Calculated properties

Compound; Space group; Case; Method; Remark; Result
LuBiSe3; R3m; -; r2SCAN+rVV10 shifted to the HSE06 gap; -; "refractive index n (λ → ∞) 3.22; high-frequency relative permittivity 10.4; index of refraction at 589 nm 3.97; long-wavelength refractive-index anisotropy 0.141; 589 nm birefringence 0.443; lowest photon energy with direct absorption coefficient α_dir ≥ 1 μm⁻¹ 1.70 eV"
a-Al0.9Y0.1O1.5/GaN insulator-semiconductor interface; -; -; r2SCAN with hybrid band edges; "a learned potential made the glass; this method failed a lab check: barrier for electrons"; barrier height for electrons going from GaN to Al0.9Y0.1O1.5 2.451 eV
YMg2Bi2; P-3m1; -; r2SCAN+rVV10; -; density of states at the Fermi level with spin-orbit coupling 0.44 per eV per atom
tetragonal Ni2FeSi; P4/mmm, #123; -; r2SCAN; -; "3d-projected electron count per Ni site in the occupied bands 8.9; barycentre of the filled part of the Ni 3d band referenced to the Fermi energy -2.33 eV; 3d-projected electron count per Fe site in the occupied bands 6.7; barycentre of the filled part of the Fe 3d band referenced to the Fermi energy -3.17 eV; 3p-projected electron count per Si site in the occupied bands 3.1; barycentre of the filled part of the Si 3p band referenced to the Fermi energy -4.96 eV"
MgPd(110) with a Ra(110) overlayer; -; -; r2SCAN+rVV10; -; "interface separation energy 1.37 J m⁻²; shortest interatomic distance across the interface 3.08 Å; interfacial contact potential -1.83 eV"
tetragonal Ba3Sc2Cr2As2O5; I4/mmm, #139; -; PET-OMat-S (machine-learned potential); -; "G_VRH 39.34 GPa; modulus of elasticity (Hill average) 103.1 GPa; elastic tensor component C11 137.7 GPa; elastic tensor component C12 67.81 GPa; elastic tensor component C13 71.74 GPa; elastic tensor component C33 119.0 GPa"
AuPS2; -; neutral P vacancy in a sheet, 32-atom cell, from the pure elements; SevenNet-l3i5+D3(BJ) (machine-learned potential); -; formation energy E_f 0.9 eV
amorphous Mo72Ti16Si12; -; -; r2SCAN; a learned potential made the glass; "isochoric specific heat capacity from harmonic phonons at 500 K 0.302 J/g·K; isochoric specific heat capacity from harmonic phonons at 600 K 0.305 J/g·K"
monoclinic La6RhAu2; P2_1/c, #14; -; r2SCAN; -; "ρ × λ (worst axis) 38.8 ×10⁻¹⁶ Ω m²; current spin polarisation P 5 %"
orthorhombic ordered Ba0.375Sr0.625; Cmmm, #65; -; r2SCAN; -; "elastic stiffness constant C44 10.3 GPa; elastic stiffness constant C55 11.1 GPa; elastic stiffness constant C66 9.6 GPa"
Mn3Fe3(PO4)4; P21; (101) surface; r2SCAN; -; surface formation energy 0.8 J m⁻²
tetragonal Na2MnAlS4; I-4, #82; -; r2SCAN; -; "shortest Al–S bond length 2.26 Å; shortest Mn–S bond length 2.29 Å; shortest Na–S bond length 2.74 Å"
rhombohedral Zn6HgSe3Te4; R3m, #160; on the lattice of Cd6HgSe3Te4; MACE-MPA-0 (machine-learned potential); -; lowest optical-branch frequency at the BZ center (negative for an imaginary mode) 14.85 cm⁻¹
triclinic RbInP2Se6; P-1, #2; -; r2SCAN+rVV10; -; "shortest P–Se bond length 2.12 Å; shortest In–Se bond length 2.72 Å; shortest Rb–Se bond length 3.46 Å"
tetragonal Nb5Ru10AlB4; P4/m, #83; -; r2SCAN; -; "average Nb Bader charge 1.35 e; average Ru Bader charge -0.76 e; average Al Bader charge 1.95 e; average B Bader charge -0.27 e"
trigonal Cs6Po2O; P-3m1, #164; -; r2SCAN+rVV10 shifted to the HSE06 gap; -; "refractive index n (λ → ∞) 2.13; high-frequency relative permittivity 4.55; index of refraction at 589 nm 2.33; long-wavelength refractive-index anisotropy 0.027; 589 nm birefringence 0.064; lowest photon energy with direct absorption coefficient α_dir ≥ 1 μm⁻¹ 2.43 eV"
trigonal AsTe; P-3m1, #164; -; r2SCAN + SOC; The undoped crystal's own electrons and holes change the coefficient by 10 μV/K or more up to 10¹⁹ per cm³ at 300 K, up to 10²⁰ at 600 K and up to 10²⁰ at 900 K, and the second set's often at heavier doping and lower temperature too. Those values, of which some even have their sign reversed, hang on the overlap, and on giving electrons and holes the same relaxation time. r2SCAN can close a real gap; intrinsic Seebeck coefficient at 300 K -38 μV/K
monoclinic Ni2Cu8Zn; C2/m, #12; -; r2SCAN; -; "plasma frequency 6.64 eV; vF,rms 6.99 ×10⁵ m/s; resistivity–mean free path product (ρλ) 8.07 ×10⁻¹⁶ Ω m²; ħω_p,min 6.34 eV; max. plasma freq. 6.88 eV; ρλ product along the best axis 7.85 ×10⁻¹⁶ Ω m²"
Y6O5F8; C222; -; r2SCAN shifted to the HSE06 gap; -; "lowest photon energy with direct absorption coefficient α_dir ≥ 1 μm⁻¹ 7.08 eV; theoretical E_onset − Eg 0.39 eV; lowest photon energy with direct absorption coefficient α_dir ≥ 10 μm⁻¹ 7.51 eV; α at 589 nm (direct transitions only) 0.00 per μm; ideal solar cell efficiency η (thickness L = 0.5 μm, direct absorption) 0.0 %"
CsTl(SeH)2; I4/m; -; r2SCAN+rVV10; -; "average Cs Bader charge 0.78 e; average Tl Bader charge 0.54 e; average H Bader charge -0.11 e; average Se Bader charge -0.55 e"
cubic Sn3As4; P-43m, #215; at 2 GPa; r2SCAN; -; average electron effective mass 0.28 m_0
Pt2Cu5Au2; C2/m; -; r2SCAN; -; "plasma frequency 5.72 eV; vF,rms 7.60 ×10⁵ m/s; resistivity–mean free path product (ρλ) 12.2 ×10⁻¹⁶ Ω m²; ħω_p,min 5.29 eV; max. plasma freq. 6.17 eV; ρλ product along the best axis 10.9 ×10⁻¹⁶ Ω m²"
BiGe24Si11O71F; P1; -; r2SCAN; -; "mass per unit volume 3.47 g/cc; crystal binding energy relative to isolated atoms 5.33 eV per atom"
hexagonal TiMnGe; P-62m, #189; -; r2SCAN; -; "absolute value of the nuclear quadrupole coupling constant of manganese 9.76 MHz; highest ν_NQR(Mn) 2.87 MHz"
Rh2B; Pnma; -; r2SCAN; -; "plasma energy ħω_p along a 3.5 eV; ħω_p,b 3.5 eV; ħω_p,c 2.9 eV"
orthorhombic TiTaNbC3; Imm2, #44; -; r2SCAN; -; "modulus of rigidity (G) 222 GPa; elastic modulus 537 GPa"
Hf6CuTe2; P-62m; (10-10) surface, 19.5 Å film; r2SCAN+D3(BJ)-ATM; -; electronic density of states near the Fermi level (within about 0.2 eV) 0.793 states/eV per atom
orthorhombic Yb2Cu2Al; Immm, #71; -; r2SCAN; -; "bare Drude plasma energy 3.57 eV; smallest eigenvalue of the unscreened plasma frequency tensor 3.27 eV; first (lowest) plasmon energy 13.33 eV; Q_LSP (−ε′/ε″) at 633 nm 0.86; total solar absorptance of an opaque surface 30 %; luminous transmittance T_lum for a 10 nm thin film 30 %"
tetragonal KNa4CuO2S; P4/mmm, #123; -; r2SCAN; -; average electron effective mass 0.81 m_0
rhombohedral Y2ScVO6; R3, #146; -; r2SCAN+U and HSE06; -; "high-frequency relative permittivity 4.19; ionic part of the relative permittivity 14.9; refractive index 2.05; birefringence magnitude 0.063; reflectance in the transparent region below the gap 0.118; electronic part of the polarisability (αel) 15.1 Å³ per formula unit"
orthorhombic FeCo2; Cmcm, #63; -; r2SCAN; -; cell volume per atom 11 Å³ per atom
trigonal HfMo2O8; P-31c, #163; point defect Mo_Hf, site 2b at 0 0 0; HSE06; -; "(2+/+) thermodynamic transition level above the valence band edge 2.11 eV; (2+/+) thermodynamic transition level below the conduction band edge 2.56 eV; (+/0) thermodynamic transition level above the valence band edge 2.74 eV; (+/0) thermodynamic transition level below the conduction band edge 1.92 eV; (0/-) thermodynamic transition level above the valence band edge 3.60 eV; (0/-) thermodynamic transition level below the conduction band edge 1.07 eV"